r2SCAN+rVV10 run on SnTeS₄ (P2/m, monoclinic) finished: effective mass of electrons in the layer plane = 0.40 m_0, density of states effective mass for electrons = 0.73 m_0, effective density of states at the conduction band edge at 300 K = 1.6e+19 per cm³, energy offset of the second conduction band from the first = 0.98 eV, m_h = 0.68 m_0, intralayer hole effective mass = 0.52 m_0
r2SCAN run on LaPt₂CuGa (I4̄m2, tetragonal) finished: imaginary part of the dielectric constant due to interband transitions at 0.5 eV = 61, imaginary part of the dielectric constant due to interband transitions at 0.75 eV = 48, imaginary part of the dielectric constant due to interband transitions at 1 eV = 42, imaginary part of the dielectric constant due to interband transitions at 1.25 eV = 21, imaginary part of the dielectric constant due to interband transitions at 1.5 eV = 15, imaginary part of the dielectric constant due to interband transitions at 2 eV = 15
r2SCAN+rVV10 run on In₄Se₃ (Pnnm, orthorhombic) finished: energy above hull (E_hull) = 9 meV atom⁻¹, E_coh = 3.22 eV atom⁻¹, density = 5.96 g/cm^3
r2SCAN run on Mg₃WIr₄ (P4/mmm, tetragonal) finished: plasma energy = 2.56 eV, v_F,rms = 4.78 ×10⁵ m/s, product of electrical resistivity ρ and carrier mean free path λ = 43.1 ×10⁻¹⁶ Ω m², minimum plasma frequency = 2.53 eV, ħω_p (max) = 2.60 eV, ρλ product along the best axis = 40.7 ×10⁻¹⁶ Ω m²
r2SCAN+rVV10 run on InAl6Sb7 (P63) finished: V/N = 30 Å3/atom
r2SCAN run on Zr₅V₂C₂N₅ (P1, triclinic) finished: density of electronic states g(E) within roughly 0.4 eV on either side of the Fermi level = 0.367 states/eV per atom
r2SCAN run on La₂TiN₃H (Immm, orthorhombic) finished: ΔH_f = -1.5 eV atom⁻¹
r2SCAN+rVV10 run on film of MgO(100) [Fm3̄m] on Bi₂Te₂S(0001) [R3̄m] finished: interface separation energy = 0.315 J/m^2, shortest interfacial contact distance = 3.39 Å, interfacial dipole shift = -0.0418 eV